## AlCo₅ (P-62m, no. 189)
DFT (PBEsol) results
unit cell volume (6 atoms): 64.21 Å³